Simulation summary

Q: What does r²SCAN with HSE06's shift give for amorphous In52Ga36Sn12 oxide (remark: a learned potential made the glass)?
A: The refractive index at 633 nm is 2.039.

Q: What does r²SCAN with HSE06's shift give for In<sub>0.58</sub>Sn<sub>0.27</sub>Ga<sub>0.15</sub>O<sub>1.64</sub> glass (remark: a learned potential made the glass)?
A: The refractive index at 633 nm is 2.099.